Simulation summary

r²SCAN with HSE06 band edges run on ScTiSbO6 (P-31c, no. 163), H interstitial (remark: further charges may be stable) finished: zero phonon line (hole capture at charge 0) = 3.71 eV, relaxation energy (hole capture at charge 0) = 0.84 eV, mean phonon energy (hole capture at charge 0) = 79 meV, lower bound on the Huang Rhys factor (hole capture at charge 0) = 10.6, classical barrier to nonradiative capture (hole capture at charge 0) = 2.47 eV, emission peak if radiative (hole capture at charge 0) = 2.88 eV
r²SCAN+rVV10 with HSE06 band edges run on Sr2MgBiSb (Cmc21), Mg vacancy (remark: further charges may be stable) finished: zero phonon line (electron capture at charge -1) = 1.02 eV
r²SCAN+rVV10 with HSE06 band edges run on Cd3TeS2 (Fdd2, no. 43), S-on-Cd antisite defect, Wyckoff position 16b at (0.02, 0.08, 0.51) (remark: further charges may be stable) finished: zero phonon line (hole capture at charge -1) = 1.21 eV, relaxation energy (hole capture at charge -1) = 0.65 eV, mean phonon energy (hole capture at charge -1) = 11 meV, lower bound on the Huang Rhys factor (hole capture at charge -1) = 59.0, classical barrier to nonradiative capture (hole capture at charge -1) = 0.12 eV, emission peak if radiative (hole capture at charge -1) = 0.56 eV
r²SCAN+rVV10 with HSE06 band edges run on C20H44Li2N4 (P-1, no. 2), vacancy on the H sublattice, site multiplicity 2, Wyckoff letter i, coordinates 0.46, 0.12, 0.08 (remark: further charges may be stable) finished: zero phonon line (hole capture at charge -1) = 2.51 eV, relaxation energy (hole capture at charge -1) = 0.79 eV, mean phonon energy (hole capture at charge -1) = 110 meV, lower bound on the Huang Rhys factor (hole capture at charge -1) = 7.2, classical barrier to nonradiative capture (hole capture at charge -1) = 0.95 eV, emission peak if radiative (hole capture at charge -1) = 1.73 eV
r²SCAN with HSE06 band edges run on Ba3Sc(CO3)F7 (Cmcm), F on O's site, site 8g at 0.1 0.59 0.25 (remark: further charges may be stable) finished: zero phonon line (hole capture at charge -1) = 3.59 eV, relaxation energy (hole capture at charge -1) = 2.60 eV, mean phonon energy (hole capture at charge -1) = 63 meV, classical barrier to nonradiative capture (hole capture at charge -1) = 0.09 eV
r²SCAN+rVV10 with HSE06 band edges run on Mg2In2Se5 (P-3m1, no. 164), vanadium atom occupying a Mg lattice site finished: zero phonon line (hole capture at charge 0) = 1.02 eV, relaxation energy (hole capture at charge 0) = 0.31 eV, mean phonon energy (hole capture at charge 0) = 26 meV, lower bound on the Huang Rhys factor (hole capture at charge 0) = 11.9, classical barrier to nonradiative capture (hole capture at charge 0) = 0.41 eV, emission peak if radiative (hole capture at charge 0) = 0.71 eV
r²SCAN with HSE06 band edges run on RbBe2P3O10 (C2/c, no. 15), N atom occupying an O lattice site, 8f site, fractional coordinates 0.05, 0.27, 0.65 finished: zero phonon line (electron capture at charge 0) = 4.97 eV, relaxation energy (electron capture at charge 0) = 1.54 eV, mean phonon energy (electron capture at charge 0) = 101 meV, emission peak if radiative (electron capture at charge 0) = 3.44 eV, emission width at 300 K (electron capture at charge 0) = 0.95 eV
r²SCAN with HSE06 band edges run on orthorhombic BaCu2Se2, Ni atom occupying a Cu lattice site, Wyckoff position 4c at (0.08, 0.25, 0.46) finished: zero phonon line (hole capture at charge -1) = 1.14 eV, relaxation energy (hole capture at charge -1) = 0.17 eV, mean phonon energy (hole capture at charge -1) = 15 meV, lower bound on the Huang Rhys factor (hole capture at charge -1) = 11.8, classical barrier to nonradiative capture (hole capture at charge -1) = 1.35 eV, emission peak if radiative (hole capture at charge -1) = 0.97 eV
HSE06 run on 2H-tungsten diselenide, La atom occupying a W lattice site (remark: further charges may be stable) finished: zero phonon line (electron capture at charge 0) = 1.08 eV, relaxation energy (electron capture at charge 0) = 0.10 eV, mean phonon energy (electron capture at charge 0) = 19 meV, lower bound on the Huang Rhys factor (electron capture at charge 0) = 5.5, classical barrier to nonradiative capture (electron capture at charge 0) = 2.32 eV, emission peak if radiative (electron capture at charge 0) = 0.98 eV
r²SCAN with HSE06 band edges run on ordered Hf0.75Zr0.25O2 (I-42m, no. 121), Co atom occupying a Hf lattice site, 4d position, fractional coordinates 0, 0.5, 0.25 (remark: further charges may be stable) finished: zero phonon line (electron capture at charge -1) = 3.77 eV, relaxation energy (electron capture at charge -1) = 1.08 eV, mean phonon energy (electron capture at charge -1) = 58 meV, lower bound on the Huang Rhys factor (electron capture at charge -1) = 18.6, classical barrier to nonradiative capture (electron capture at charge -1) = 1.66 eV, emission peak if radiative (electron capture at charge -1) = 2.68 eV
r²SCAN+rVV10 with HSE06 band edges run on Ag2InGaTe4 (I-4), Te vacancy finished: zero phonon line (electron capture at charge 0) = 0.64 eV, relaxation energy (electron capture at charge 0) = 0.60 eV
r²SCAN with HSE06 band edges run on sillimanite (Al2SiO5) (Pnma, no. 62), interstitial O finished: zero phonon line (electron capture at charge -1) = 3.56 eV, relaxation energy (electron capture at charge -1) = 2.56 eV, mean phonon energy (electron capture at charge -1) = 79 meV, lower bound on the Huang Rhys factor (electron capture at charge -1) = 32.3, classical barrier to nonradiative capture (electron capture at charge -1) = 0.10 eV
r²SCAN with HSE06 band edges run on MgSn2O5 (Cmcm, no. 63), interstitial O finished: zero phonon line (electron capture at charge +1) = 2.52 eV, relaxation energy (electron capture at charge +1) = 1.81 eV, mean phonon energy (electron capture at charge +1) = 71 meV, lower bound on the Huang Rhys factor (electron capture at charge +1) = 25.6, classical barrier to nonradiative capture (electron capture at charge +1) = 0.07 eV
r²SCAN with HSE06 band edges run on ordered ZnSe0.75S0.25 (R3m, no. 160), interstitial S finished: zero phonon line (electron capture at charge +1) = 2.17 eV, relaxation energy (electron capture at charge +1) = 0.27 eV, mean phonon energy (electron capture at charge +1) = 30 meV, lower bound on the Huang Rhys factor (electron capture at charge +1) = 9.0, classical barrier to nonradiative capture (electron capture at charge +1) = 3.41 eV, emission peak if radiative (electron capture at charge +1) = 1.91 eV
r²SCAN with HSE06 band edges run on Bi(BF4)3 (P63/m, no. 176), Pb atom occupying a Bi lattice site finished: zero phonon line (electron capture at charge 0) = 6.03 eV, relaxation energy (electron capture at charge 0) = 1.54 eV, mean phonon energy (electron capture at charge 0) = 85 meV, lower bound on the Huang Rhys factor (electron capture at charge 0) = 18.2, classical barrier to nonradiative capture (electron capture at charge 0) = 3.27 eV, emission peak if radiative (electron capture at charge 0) = 4.49 eV
r²SCAN+rVV10 with HSE06 band edges run on indium(III) selenide (Cc, no. 9), In-on-Se antisite defect, 4a site at (0.12, 0.42, 0.35) (remark: further charges may be stable) finished: zero phonon line (electron capture at charge +2) = 1.29 eV, relaxation energy (electron capture at charge +2) = 0.43 eV, mean phonon energy (electron capture at charge +2) = 17 meV, classical barrier to nonradiative capture (electron capture at charge +2) = 0.42 eV, emission peak if radiative (electron capture at charge +2) = 0.86 eV, emission width at 300 K (electron capture at charge +2) = 0.36 eV
r²SCAN+rVV10 with HSE06 band edges run on CsTmS2 (R-3m, no. 166), vacancy on the S sublattice (remark: further charges may be stable) finished: zero phonon line (hole capture at charge +1) = 1.86 eV, relaxation energy (hole capture at charge +1) = 0.70 eV, mean phonon energy (hole capture at charge +1) = 21 meV, lower bound on the Huang Rhys factor (hole capture at charge +1) = 34.0, classical barrier to nonradiative capture (hole capture at charge +1) = 0.48 eV, emission peak if radiative (hole capture at charge +1) = 1.16 eV
r²SCAN with HSE06 band edges run on Ga2SiSe (I-42d), Si vacancy (remark: further charges may be stable) finished: zero phonon line (electron capture at charge -1) = 1.03 eV, relaxation energy (electron capture at charge -1) = 0.21 eV, mean phonon energy (electron capture at charge -1) = 22 meV, lower bound on the Huang Rhys factor (electron capture at charge -1) = 9.6, classical barrier to nonradiative capture (electron capture at charge -1) = 0.77 eV, emission peak if radiative (electron capture at charge -1) = 0.81 eV
HSE06 run on GaAl3P4 (P-43m), Al vacancy finished: zero phonon line (hole capture at charge -2) = 1.31 eV, relaxation energy (hole capture at charge -2) = 0.25 eV, mean phonon energy (hole capture at charge -2) = 29 meV, emission peak if radiative (hole capture at charge -2) = 1.06 eV
r²SCAN with HSE06 band edges run on Cu2TiSe3 (C2/m, no. 12), Nb atom occupying a Ti lattice site (remark: further charges may be stable) finished: zero phonon line (hole capture at charge 0) = 0.52 eV, relaxation energy (hole capture at charge 0) = 0.12 eV, emission peak if radiative (hole capture at charge 0) = 0.40 eV, emission width at 300 K (hole capture at charge 0) = 0.18 eV
r²SCAN with HSE06 band edges run on Na6CdCl8 (Fm-3m, no. 225), vacancy on the Cd sublattice finished: zero phonon line (electron capture at charge -1) = 2.74 eV, relaxation energy (electron capture at charge -1) = 1.81 eV, mean phonon energy (electron capture at charge -1) = 25 meV, lower bound on the Huang Rhys factor (electron capture at charge -1) = 71.5, classical barrier to nonradiative capture (electron capture at charge -1) = 0.12 eV, emission peak if radiative (electron capture at charge -1) = 0.94 eV
r²SCAN with HSE06 band edges run on ilmenite-type zinc metastannate (R-3, no. 148), N atom occupying an O lattice site finished: zero phonon line (hole capture at charge -1) = 2.29 eV, relaxation energy (hole capture at charge -1) = 0.82 eV, mean phonon energy (hole capture at charge -1) = 46 meV, lower bound on the Huang Rhys factor (hole capture at charge -1) = 17.9, classical barrier to nonradiative capture (hole capture at charge -1) = 0.66 eV, emission peak if radiative (hole capture at charge -1) = 1.47 eV
r²SCAN with HSE06 band edges run on wolframite-type gallium tantalate, interstitial Ga (remark: further charges may be stable) finished: zero phonon line (hole capture at charge +2) = 4.20 eV, relaxation energy (hole capture at charge +2) = 1.10 eV, mean phonon energy (hole capture at charge +2) = 69 meV, lower bound on the Huang Rhys factor (hole capture at charge +2) = 15.9, classical barrier to nonradiative capture (hole capture at charge +2) = 2.19 eV, emission peak if radiative (hole capture at charge +2) = 3.10 eV
r²SCAN with HSE06 band edges run on Ba8In8O19 (Cm, no. 8), vacancy on the O sublattice, Wyckoff position 4b at (0.22, 0.11, 0.26) (remark: further charges may be stable; Its formation energy is below zero at every Fermi level, so either the crystal takes up this defect in bulk, or a competing phase that would limit it isn't listed) finished: zero phonon line (electron capture at charge +1) = 1.60 eV, relaxation energy (electron capture at charge +1) = 0.68 eV, mean phonon energy (electron capture at charge +1) = 46 meV, lower bound on the Huang Rhys factor (electron capture at charge +1) = 14.9, classical barrier to nonradiative capture (electron capture at charge +1) = 0.31 eV, emission peak if radiative (electron capture at charge +1) = 0.92 eV